## ordered W0.25Mo0.75Se2 (P-6m2, no. 187), (0001) facet, top layer Se, then Mo, Se, Se, Mo, Se, Se and W, from the bulk band edges
r2SCAN+rVV10 results
E_vac − E_CBM: 4.17 eV

## ZrCa2Si4O12 (P21/m, no. 11), (001) facet, top layer O, then 2 O, from the bulk band edges
DFT (r2SCAN) results
E_vac − E_CBM: 1.45 eV

## MnSe2O5 (C2/c, no. 15), (110) facet, top layer Se, then O, from the bulk band edges
r2SCAN+U results
E_vac − E_CBM: 2.55 eV

## MoGaSrO5 (C2/c, no. 15), (110) facet, top layer O, then Sr, from the bulk band edges
hybrid DFT (HSE06) results
E_vac − E_CBM: 2.87 eV

## α-GaAgO2, (01-15) facet, top layer a half-occupied layer of Ag, then O, from the bulk band edges
hybrid DFT (HSE06) results
E_vac − E_CBM: 3.44 eV

## Mg2C3 (C2/m), (100) surface, 14.0 Å film
DFT-LDA results
E_vac − E_CBM: 3.56 eV

## AgP3O8 (C2/m, no. 12), (110) facet, 4.1 Å film
HISS results
E_vac − E_CBM: 2.76 eV

## PdO2 (Pnnm, no. 58), (010) facet, top layer a half-occupied layer of O, then Pd, 2 O and Pd, from the bulk band edges
hybrid DFT (HSE06) results
E_vac − E_CBM: 7.60 eV

## SrGa2O4 (P21/c), (100) surface, ending in O over Sr, from the bulk band edges
DFT (r2SCAN) results
E_vac − E_CBM: 2.46 eV

## BiAsSe3 (R3m, no. 160), (0001) facet, top layer Se, then Bi, from the bulk band edges
hybrid DFT (HSE06) results
E_vac − E_CBM: 4.99 eV

## ZnAgLaAs2 (P3m1, no. 156), (10-12) facet, top layer As, then Zn, from the bulk band edges
DFT (r2SCAN) results
E_vac − E_CBM: 3.68 eV

## ordered CdS0.75Te0.25 (Cm, no. 8), (010) facet, 6.4 Å film
HISS+SOC results
E_vac − E_CBM: 3.54 eV

## SrGaAlTe4 (P4/nbm), (100) surface, ending in 2 Te over SrGaAl, from the bulk band edges
r2SCAN+rVV10 results
E_vac − E_CBM: 4.48 eV

## AlH2P3O10·2H2O (P2/c, no. 13), (100) facet, top layer H, then H and 2 O, from the bulk band edges
r2SCAN+rVV10 results
E_vac − E_CBM: 1.83 eV

## KHgSe (C2/m), (001) surface, 14.5 Å film
HSE06@PBE results
E_vac − E_CBM: 2.26 eV

## CrCaF6 (R-3, no. 148), (0001) facet, top layer a half-occupied layer of Ca, then 3 F, from the bulk band edges
r2SCAN+U results
E_vac − E_CBM: 7.62 eV